Computed values

GGA-PBEsol predicts that LaHfSbO6 (P312) has a conventional cell volume of 128.2 Å³, a number of formula units Z of 1 and a volume per atom of 14.24 Å³.
r²SCAN gives Pu3Ge (P4mm) a conventional cell volume (4 atoms) of 92.10 Å³.
GGA-PBEsol predicts that Li2HgSiSe3Te (Cm) has a conventional cell volume of 399.3 Å³ and a number of atoms in the cell of 16.
r²SCAN predicts that Hf3CoIrCuAl3 (P-6) has a conventional cell volume (Z = 1) of 145.0 Å³ and a volume per atom of 16.11 Å³.